Simulation summary

We ran r2SCAN on CaCuO2 in P4/mmm (at 600 K) and found that its phonon thermal conductivity is 4.9 W/mK, its lattice thermal conductivity κ_pure of isotopically pure material is 5.0 W/mK, its lattice contribution to the thermal conductivity with 100 nm grains is 4.3 W/mK, its phononic thermal diffusivity is 1.5 mm²/s, its constant-volume heat capacity is 3.39 MJ/(m³ K) and its heat-capacity-weighted anharmonic phonon linewidth as a percentage of frequency is 6.8.
When orthorhombic Mo1 Nb1 Pt4 in Pmmm, orthorhombic is calculated with HSE06, the lowest optical phonon frequency at Γ (imaginary shown as negative) is 76.62 cm⁻¹.
We ran r2SCAN+U on triclinic La1 Mn5 O15 Sr4 in P-1, triclinic and found that its formation enthalpy is -2.6 eV atom⁻¹.
When the Pm-3m CsBr (110)/R-3c Al2O3 (0001) interface is calculated with r2SCAN+rVV10 with HSE06 band edges, the barrier height for holes going from the film to the substrate is 1.09 eV and the barrier height for electrons going from the substrate to the film is -1.54 eV.
We ran r2SCAN+rVV10 on K2Pd3Te4 in Fmmm and found that its zz component of the K electric-field-gradient tensor in its principal axis system is 1.32 ×10²¹ V/m², its η of the EFG at K is 0.07, its magnitude of e²qQ/h at the K site is 1.92 MHz, its K NQR frequency ν_NQR (highest line) is 0.961 MHz, its zz component of the Te electric-field-gradient tensor in its principal axis system is -2.33 ×10²¹ V/m² and its η of the EFG at Te is 0.22.
We ran HSE06 on hexagonal B2 O12 Rb3 Ta3 in P-62m, hexagonal and found that its calculated smallest direct band-gap energy E_g,dir is 4.37 eV, its calculated fundamental gap including spin–orbit effects is 4.14 eV and its calculated lowest direct bandgap including spin-orbit interaction is 4.35 eV.
We ran r2SCAN+rVV10 on Fm-3m ScS (100) grown on Pnma CaMnO3 (010) and found that its minimum atom–atom distance between film and substrate is 2.00 Å and its interface dipole Δ is -3.30 eV.
When triclinic C14H12O8S4 in P-1, triclinic is calculated with TPSSh, the calculated minimum vertical band gap is 1.616 eV.
When rhombohedral antimony(III) selenide in R-3m, rhombohedral is calculated with HSE06 with spin-orbit coupling, the calculated bandgap energy is 0.2 eV. Experiment gives Sb2Se3 (Pnma) a band gap of 1.2 eV (300 K).
We ran HSE06 on a neutral Cs vacancy in Cs2BaSn2S4 in C2/m (27-atom cell) (remark: doubtful: the k-mesh, or the interpolation on it, may be too coarse) and found that its calculated largest energy gap near the Fermi level is 1.167 eV.
When orthorhombic Ba1 Cu1 La1 Te3 in Cmcm, orthorhombic is calculated with r2SCAN+rVV10 and r2SCAN, the electron Fröhlich coupling constant is 1.41, the polaron binding energy for electrons is 24 meV, the electron effective mass including polaronic renormalisation is 0.75 m₀, the hole Fröhlich coupling constant is 1.37, the stabilisation energy of the hole polaron is 23 meV and the polaron-renormalized hole effective mass is 0.69 m₀.
When rhombohedral Ge64 Pt1 in R-3m, rhombohedral is calculated with HSE06, the calculated bandgap energy is 0.3 eV.
We ran r2SCAN on tetragonal In1 Mg4 Sr5 in P4/mmm, tetragonal and found that its ε′(633 nm) is -4.4 and its imaginary relative permittivity (2nk) at 633 nm is 13.
We ran optB86b-vdW on triclinic B1 Ba4 O7 in P1, triclinic (near pair) (remark: doubtful: it includes the strain energy of another functional's geometry) and found that its pair binding energy (negative = bound) is 4.526 eV.
We ran r2SCAN on the (101) face of tetragonal S2 Zr9 in I4_1/amd, tetragonal (top layer ZrS2, then 2 Zr) and found that its work function is 3.4 eV.
We ran r2SCAN on Ru3CuGa4 in Pmmm and found that its single-crystal elastic constant C44 is 83.6 GPa, its single-crystal elastic constant C55 is 78.4 GPa and its single-crystal elastic constant C66 is 118 GPa.